DFT-PBEsol gives In2S3 [C2/m] ((001) in-plane biaxial strain of +2%) (remark: doubtful) a mean electronic relative permittivity of 8.379 and a long-wavelength refractive index (mean over directions) of 2.895. When In2S3 (β, I41/amd) is measured, the electronic permittivity is 6.5 (300 K, n-type). When In2S3 (γ, P-3m1) is measured, the refractive index is 3.06 (300 K, As-doped).
N12 predicts that lime (CaO) has a mean electronic relative permittivity of 3.692, a long-wavelength refractive index (mean over directions) of 1.921 and a birefringence (extraordinary less ordinary index) of 0.000. Experiment gives CaO (Fm-3m) an electronic permittivity of 3.28 (square of refractive index) and a refractive index of 1.804 (extrapolated to infinite wavelength).